DFT results

Na2O (Fm-3m) by PBE+D3 => formation energy -1.32 eV/atom [measured: formation enthalpy = -99.4 kcal/mol (anti-fluorite, 298 K)]
Ti4Rh7Ge6 (Im-3m) by r2SCAN => field gradient Vzz (Ti) 8.69 ×10²¹ V/m², field gradient's asymmetry (Ti) 0.00, quadrupole coupling size (Ti) 51.9 MHz, highest NQR line (Ti) 11.1 MHz, field gradient Vzz (Ge) 0.96 ×10²¹ V/m², field gradient's asymmetry (Ge) 0.00
TlV3O6(SeO3)2 (P6_3) by r2SCAN => field gradient Vzz (Tl) 4.32 ×10²¹ V/m², field gradient's asymmetry (Tl) 0.00, field gradient Vzz (V) -5.70 ×10²¹ V/m², field gradient's asymmetry (V) 0.67, quadrupole coupling size (V) 7.17 MHz, highest NQR line (V) 1.46 MHz
CaGaON (Pca2_1) by HSE06 => formation energy -1.61 eV/atom
CaY2Te4 (P2/m) by r²SCAN+rVV10 => isochoric specific heat at 298 K 0.233 J/(g K)
hexagonal BN(0001)/trigonal CaSb2O6(11-20) heterointerface by r²SCAN+rVV10 with HSE06 band edges => valence offset (film less substrate) 2.04 eV, conduction offset (film less substrate) 2.76 eV
VCoPt14 intermetallic (P4/mmm) by r2SCAN => site moments (V) -1.25 μB, site moments (Co) 2.30 μB
ilmenite zinc metastannate, substitutional Al on the Zn site (Al_Zn) by HSE06 => transition level above valence band (+1/0) 3.34 eV, transition level below conduction band (+1/0) 0.02 eV
WAg2Cu intermetallic (I4/mmm) by LDA => volume 14.7 Å³/atom
ZnInGa intermetallic (F-43m) by r2SCAN => nearest neighbours (Zn–Ga) 2.72 Å, nearest neighbours (Zn–In) 2.72 Å
Ag2Ge13O24 (P2_1/c) by r2SCAN => volume 10.4 Å³/atom
YCuAg (P21/c) by r2SCAN => electrons per atom (filled shells, Y 4d) 2.2, band centre from the Fermi level (filled shells, Y 4d) -2.20 eV, electrons per atom (filled shells, Cu 3d) 9.7, band centre from the Fermi level (filled shells, Cu 3d) -3.24 eV, electrons per atom (filled shells, Ag 4d) 9.8, band centre from the Fermi level (filled shells, Ag 4d) -5.31 eV
Os4AlSi3 (P4/mmm) by PBEsol => formation energy -0.42 eV/atom
strontium sulfoapatite (Sr10(PO4)6S), absolute temperature 300 K by r2SCAN => frequency below which heat is carried (50%) 59 cm-1, frequency below which heat is carried (90%) 153 cm-1
Li4O(O2) (C2/m) by r2SCAN => theoretical least direct gap 3.53 eV
In2Al4As5Bi (P3m1), -0.75% (0001) biaxial strain by OFR2 => energy relative to the unstrained cell 1.536 meV/atom, mean in-plane stress, positive in tension -1.061 GPa